{"formula": "magnesium platinum germanide (MgPtGe)", "sg": "No. 62", "xc": "DFT-r2SCAN", "density [g/cm³]": 8.73, "cohesive energy [eV/atom]": 4.38, "states at Fermi level [per eV per atom]": 0.348}
{"formula": "GaCuS2", "sg": "P3m1", "xc": "PET-OMAD-S (machine-learned potential)", "formation energy [eV per atom]": -0.44}
{"formula": "Sm2Hf2O7", "sg": "Fd-3m", "xc": "DFT-r2SCAN", "density [g/cm³]": 8.63, "energy above competing phases [meV/atom]": -37}
{"formula": "rubidium manganese chloride (Rb₂Mn₃Cl₈)", "sg": "No. 164", "xc": "r2SCAN+rVV10", "magnetic moment [μB per atom]": 0.00}
{"formula": "molybdenum tungsten carbide (MoWC)", "sg": "No. 31", "xc": "DFT-r2SCAN", "calculated band gap [eV]": 0.00}
{"formula": "strontium lutetium aluminum oxide (SrLu₂Al₂O₇)", "sg": "No. 63", "xc": "r2SCANh", "calculated band gap [eV]": 6.34}
{"formula": "zirconium hafnium nitride (ZrHf₃N₄)", "sg": "No. 221", "xc": "DFT-r2SCAN", "lowest optical phonon at the zone centre (negative if imaginary) [cm⁻¹]": 145.4, "electron-phonon coupling constant λ": 0.917, "electrons' mean free path at 300 K [nm]": 4.464}
{"formula": "magnesium zinc oxide (MgZn₂O₃)", "sg": "No. 119", "case": "+1.5% uniaxial strain along [001]", "xc": "PBE+D3(BJ)", "hole mass (harmonic mean over directions) [m_e]": 0.704}
{"formula": "Sr₃Ca₃C₆S₂", "sg": "No. 4", "xc": "BEEF-vdW", "density [g/cm³]": 3.11}
{"formula": "HfNi2Al", "sg": "Fm-3m", "case": "on the lattice of HfPd2Al", "xc": "DFT-PBEsol", "density of states within about 0.2 eV of the Fermi level [states/eV per atom]": 0.784, "mean Fermi velocity [10⁵ m/s]": 3.754, "largest spin moment on one atom [μB]": 0.000}
{"formula": "indium tin fluoride (InSnF₃)", "sg": "No. 19", "xc": "DFT-r2SCAN", "hole mass in the heaviest direction [mₑ]": 2.10, "holes' distance to the next band at their edge [eV]": 0.21, "electrons' least distance to the next band, among the states near their edge [eV]": 0.01, "holes' least distance to the next band, among the states near their edge [eV]": 0.00, "distance from the electrons' edge to the other spin's [eV]": 0.00, "distance from the holes' edge to the other spin's [eV]": 0.00}
{"formula": "MgMn₂(BO₃)₂", "sg": "No. 18", "xc": "DFT-r2SCAN", "largest atomic moment [μB]": 4.19, "magnetisation [T]": 0.00, "lead of parallel spins over the best other order [meV per magnetic atom]": -25}
{"formula": "Cs2RbHgF6", "sg": "Fm-3m", "xc": "DFT-r2SCAN", "remark": "the magnetic order is undecided", "largest atomic moment [μB]": 0.33, "magnetisation [T]": 0.05, "lead of parallel spins over the best other order [meV per magnetic atom]": 0.0}
{"formula": "TlNiCl3", "sg": "Pm-3m", "xc": "r2SCAN+rVV10", "bulk modulus [GPa]": 51}
{"formula": "thallium lanthanum oxide (TlLaO₃)", "sg": "No. 11", "xc": "DFT-r2SCAN", "volume [Å³ per atom]": 18.4}
{"formula": "strontium chromium oxide (Sr₃Cr₁₀O₁₆)", "sg": "No. 11", "xc": "r2SCAN+U", "density [g/cm³]": 4.93, "energy above competing phases [meV/atom]": 110}